Simulation summary

r²SCAN+U gives MnH2Se2O8 (space group P21/c) a B/G of 1.55, a longitudinal acoustic velocity of 3.84 km s⁻¹, a transverse acoustic velocity of 2.26 km s⁻¹, an average sound velocity of 2.50 km s⁻¹, a Debye temperature T$_D$ of 318 K and a minimum lattice thermal conductivity κ$_{min}$ of 0.85 W/(m·K).